1. CaSr4Te5 (#139): r²SCAN and r²SCAN+rVV10 static dielectric constant 10.8
2. Li4PbSnSr2 (#25): r2SCAN meta-GGA volume-normalized absorption cross section of a small nanosphere in water (400–700 nm) 15 μm²/μm³, volume-normalized absorption cross section of a small nanosphere in water (700–1350 nm) 1.2 μm²/μm³
3. IrPtZnZr (#119): r2SCAN meta-GGA free-carrier plasma frequency 5.51 eV, rms Fermi velocity ⟨v_F²⟩^(1/2) 7.98 ×10⁵ m/s, electrical resistivity times electron MFP 13.1 ×10⁻¹⁶ Ω m², ωp,min 3.47 eV, ωp,max 8.19 eV, ρλ along the most favorable axis 6.01 ×10⁻¹⁶ Ω m²
4. HZO (#7), W_Hf-V_O, chemically ordered alloy: r2SCAN meta-GGA pairing energy (positive = bound) for W_Hf⁺² + V_O⁺² -> (W_Hf-V_O)⁺⁴ 0.12 eV, pairing energy (positive = bound) for W_Hf⁺¹ + V_O⁺² -> (W_Hf-V_O)⁺³ 0.24 eV, pairing energy (positive = bound) for W_Hf⁰ + V_O⁺² -> (W_Hf-V_O)⁺² 0.64 eV, pairing energy (positive = bound) for W_Hf⁰ + V_O⁺¹ -> (W_Hf-V_O)⁺¹ 0.89 eV, pairing energy (positive = bound) for W_Hf⁰ + V_O⁰ -> (W_Hf-V_O)⁰ 0.91 eV, pairing energy (positive = bound) for W_Hf⁻² + V_O⁰ -> (W_Hf-V_O)⁻² 1.59 eV
5. Ba9N2Sn3(10-10) slab (#164), a half layer of BaSn termination above 2 Ba: r2SCAN meta-GGA E_surf 0.48 J/m^2
6. AsCuO4Pb (#2): HSE06 hybrid DFT ε_inf 3.92, refractive index 1.98, birefringence 0.081, reflectance in the transparent region below the gap 0.108, electronic polarizability 12.6 Å³ per formula unit
7. N3TiW2 (#186), cell parameters taken from TiNb2N3: PBEsol+DMFT largest persistent d-electron local moment in the paramagnet 0.000 μB, largest instantaneous d-shell magnetic moment 1.354 μB, quasiparticle mass enhancement 1.031
8. CaCd2Rb2Te4 (#12): r²SCAN+rVV10 dNN(Cd–Te) 2.76 angstrom, dNN(Ca–Te) 3.16 angstrom, dNN(Rb–Te) 3.73 angstrom
9. CaMg2S3 (P-3m1), at 300 K: r2SCAN meta-GGA κL 8.5 W/(m K), lattice thermal conductivity without isotope scattering 8.8 W/(m K), κph with boundary scattering for 100 nm grains 6.6 W/(m K), lattice contribution to the thermal diffusivity 4.3 mm²/s, volumetric heat capacity at constant volume 1.95 MJ/(m³ K), anharmonic phonon linewidth as a percentage of phonon frequency (weighted by heat capacity) 1.4
10. AgLaZnIn2 (I4mm): DFT (PBEsol) (ρλ)_ab 12.32 10⁻¹⁶ Ω m², (ρλ)_c 16.82 10⁻¹⁶ Ω m², Poisson's ratio from the Hill-averaged bulk and shear moduli 0.309, aggregate compressional wave velocity VP 3.839 km s⁻¹, S-wave velocity of the polycrystalline material 2.019 km s⁻¹, elastic-constant Debye temperature TD 237.1 K
11. HfS3SeV (#156): LDA (VWN) density of states within about 0.2 eV of the Fermi energy 0.337 states/eV per atom, spin polarization ratio near the Fermi energy 75.75 %, max. atomic spin moment ms 1.065 μB
12. Au2V3 (#139): r2SCAN meta-GGA mean Bader basin volume V_Bader of V 12.2 Å³, mean Bader basin volume V_Bader of Au 19.7 Å³
13. AsBa4OTe (#63): HSE06 hybrid DFT calculated band gap 0.00 eV
14. CdS3Zn2 (#9): r2SCAN meta-GGA bulk modulus K 72 GPa
15. BiCs2S4Y (#10): vdW-DF3-opt2 ΔEf -1.50 eV per atom
16. barium magnesium fluoride (#63), uniaxially strained by +3% along [010], zero transverse strain: r2SCAN meta-GGA (remark: doubtful: two programs disagree under PBEsol) harmonic average of the effective mass of holes over crystal directions 7.400 m₀
17. C3Ge3Nb2Ti4 (#15): r2SCAN meta-GGA titanium 3d density of states at the Fermi energy per eV per titanium atom 0.64, niobium 4d density of states at the Fermi energy per eV per niobium atom 0.66, germanium 4s density of states at the Fermi energy per eV per germanium atom 0.020, germanium 4p density of states at the Fermi energy per eV per germanium atom 0.22, carbon 2p density of states at the Fermi energy per eV per carbon atom 0.060
18. S5Sb2Si2Te (#1): PBEsol+D3(BJ) (remark: doubtful) average electron effective mass 0.58 m₀
19. Sr3Ga2SnSi (Imm2): r2SCAN meta-GGA R at λ = 450 nm 46 %, R at λ = 550 nm 45 %, R at λ = 633 nm 41 %, R at λ = 650 nm 40 %
20. BGa3P4 (#115), biaxial ε∥ = +0.75%, (001) plane: MACE-MPA-0+D3(BJ) (machine-learned potential) min. optical phonon freq. at Γ (imag. as negative) 78.59 1/cm
21. Co2P2Zr(11-20) slab (#164), 3.6 Å thick film: SevenNet-l3i5 (machine-learned potential) E_surf 1.70 J/m^2
22. InAlCrF6 (C2): r²SCAN with spin–orbit coupling orbital magnetic moment of chromium with spins along [1 0 −0.89] -0.036 μB
23. As6Ca3Hf2Sc (#12): r2SCAN meta-GGA volume-normalized absorption cross section of a small nanosphere in water (400–700 nm) 18 μm²/μm³, volume-normalized absorption cross section of a small nanosphere in water (700–1350 nm) 5.7 μm²/μm³
24. AgBa4Ir (#15): r2SCAN meta-GGA Vzz at the Ag nucleus 2.45 ×10²¹ V/m², EFG asymmetry parameter η at the Ag site 0.27